1. monticellite (calcium magnesium orthosilicate) in Pnma: r²SCAN, at 300 K with vibrations unit cell volume (28 atoms) 344.7 Å³, volume per atom 12.31 Å³
2. Mg₄Nb₂O₉ in P3̄c1: HSE06+D3 unit cell volume (30 atoms) 312.9 Å³
3. MgCdSSe in P3m1: PET-OMAD-S (machine-learned potential) unit cell volume 101.4 Å³, number of formula units Z 1
4. Ni4SiGe3 in Pmn21: r²SCAN unit cell volume (16 atoms) 207.1 Å³
5. Sc4RhCo2Mg in R-3m: PET-OMat-S (machine-learned potential) unit cell volume (hexagonal axes) 413.1 Å³, number of formula units Z 3
6. NaTlPuF6 in P-31c: r²SCAN unit cell volume 357.7 Å³, number of atoms in the cell 18, volume per atom 19.87 Å³
7. IrZnGa2 in P42/mnm: r²SCAN unit cell volume (16 atoms) 280.5 Å³
8. half-Heusler HoNiSb: r²SCANh unit cell volume 247.0 Å³, number of atoms in the cell 12
9. Ga₂Al₂PSb₃ in Pm: MACE-MPA-0 (machine-learned potential) unit cell volume (8 atoms) 219.6 Å³
10. β1-Cu₃Al: mBEEF unit cell volume 192.0 Å³, number of atoms in the cell 16
11. Pd9In2Sb in P4/mmm: r²SCAN unit cell volume 192.6 Å³, number of formula units Z 1
12. TaSiAs in P4/nmm: r²SCAN unit cell volume (6 atoms) 96.48 Å³
13. ordered CdS₀.₆Se₀.₄ in Cm: GGA-PBEsol unit cell volume (20 atoms) 522.3 Å³
14. Zn5S3Se2 in R3m: Stillinger-Weber (force field) unit cell volume (hexagonal axes) 630.5 Å³, number of formula units Z 3
15. Ga₄N₂AsSb in Pmm2: GGA-PBEsol unit cell volume (8 atoms) 144.2 Å³
16. Ni₃Pd₄ in C2/m: r²SCAN unit cell volume (Z = 2) 186.2 Å³, volume per atom 13.30 Å³
17. Na3LiI4 in P-43m: MACE-MPA-0 (machine-learned potential) unit cell volume 342.1 Å³, number of formula units Z 1
18. ScCuS₂ in P3m1: r²SCAN unit cell volume 72.41 Å³, number of atoms in the cell 4
19. natalyite (NaVSi₂O₆): r²SCAN+rVV10 unit cell volume 422.0 Å³, number of formula units Z 4
20. Si₄C₃Sn in Cm: r²SCAN unit cell volume 221.5 Å³, number of atoms in the cell 16
21. Mo2SiP in P4mm: r²SCAN unit cell volume (4 atoms) 55.21 Å³
22. CsLi₂(NH₂)₃ in Cmcm: r²SCAN+rVV10 unit cell volume 508.3 Å³, number of atoms in the cell 48
23. RbPbNb3WO12 in R3m: r²SCAN unit cell volume (hexagonal axes) 756.0 Å³, number of atoms in the cell 54
24. ordered GeS₀.₂Te₀.₈ in R3m: r²SCAN+rVV10 (remark: doubtful: it relaxed to a cell whose proportions differ from the given one's by over 8%) unit cell volume (hexagonal axes, 30 atoms) 978.8 Å³